Calculated properties

Within DFT-r2SCAN, Mn2CrSe4 in P-1 is found to have a convex hull distance ΔE_hull of 58 meV/atom, an E_coh per atom of 3.67 eV per atom, a Fermi-level density of states of 0.16 per eV per atom, a γ_band of 2.59 mJ/(mol K²) and a ρ of 5.61 g/cm³.

LaIr in P6_3/mmc was studied in DFT-r2SCAN, where its convex hull distance ΔE_hull equals 0.0 meV/atom, its E_coh per atom equals 6.33 eV per atom, its Fermi-level density of states equals 0.35 per eV per atom, its γ_band equals 1.68 mJ/(mol K²), its ρ equals 10.96 g/cm³ and its formation energy with SOC equals -0.756 eV per atom.